DFT (PBEsol) run on CdSc4C2S (P-6m2, No. 187) finished: atomic volume = 16.6 Å3/atom
r2SCAN meta-GGA run on IrAl6Ge2 (P-62m, No. 189) finished: average volume of iridium atoms by Bader partitioning = 38.0 Å^3, average volume of aluminum atoms by Bader partitioning = 8.8 Å^3, average volume of germanium atoms by Bader partitioning = 28.8 Å^3
r²SCAN+rVV10 with HSE06 band edges run on 2H-MoS2 (P63/mmc), Si on Mo's site, in the growth that favours it most finished: formation energy E_f of the defect with charge +1 for a Fermi level at the top of the valence band = 3.86 eV, formation energy E_f of the defect with charge 0 for a Fermi level at the top of the valence band = 3.56 eV, formation energy E_f of the defect with charge -1 for a Fermi level at the top of the valence band = 4.00 eV, formation energy E_f of the defect with charge -2 for a Fermi level at the top of the valence band = 4.81 eV
r2SCAN meta-GGA run on Pd5Zn2In2 (301) (P4/mmm, No. 123) finished: work function = 4.65 eV